a-Ti₆₅Al₁₇P₁₈ (at.%) | DFT (r2SCAN) (remark: a learned potential made the glass) | dens. 4.29 g/cm^3
H₄Na₄PdPt (P4/mmm) | DFT (r2SCAN) | CIELAB lightness 73 | a* coordinate in CIELAB color space 0.00 | CIELAB yellow-blue coordinate b* 6 | CIELAB chroma 6
Ge₃La₄Sn (Cm), (010) biaxial strain, ε = -1% | HSE12s | average volume per atom 27.9 Å³ per atom
Co7Ni2Cu (P3m1), Ru substituting for Co (site 4 of 7), 14.3% Ru | DFT (r2SCAN) | DOS within ~0.4 eV of EF 0.822 states/eV per atom | spin polarization around the Fermi energy -45.04 % | net spin magnetic moment per cell 12.6 μB | largest on-site spin moment 1.955 μB
AuCsRbSb (P2₁/m), 300 K | r2SCAN+rVV10 | κL,a 0.46 W/mK | κph ∥ b 0.41 W/mK | c-axis phonon thermal conductivity kph 0.50 W/mK
P-6m2 ZrTe(10-11) on P42/nmc HfO2(100) | r2SCAN+rVV10 with HSE06 band edges (remark: this method failed a lab check: a barrier's change between two metals on one substrate) | Schottky barrier height for electrons 1.42 eV | Schottky barrier height for holes 4.89 eV
Ba₂O₁₈Si₇Tc (P312) | r2SCANh | ΔEf -3.00 eV/atom
BaCu₂P₄ (Fddd), neutral vacancy on the Ba sublattice, under barium-rich conditions | DFT (r2SCAN) | E_f 3.86 eV